DFT results

NpNa2K3O6 [No. 12], recoil-free γ-ray resonance absorption by neptunium-237 by r2SCAN meta-GGA -> Np IS vs. NpAl2 -81 mm/s, Mössbauer quadrupole coupling of neptunium 6.07 mm/s, electric field gradient (EFG) V_zz at neptunium nuclei 3.10 ×10²¹ V/m², electric field gradient asymmetry η at the neptunium nucleus 0.25
AuNp2Sb4 [No. 115], recoil-free γ-ray resonance absorption by neptunium-237 by r2SCAN+rVV10 -> Np IS vs. NpAl2 22 mm/s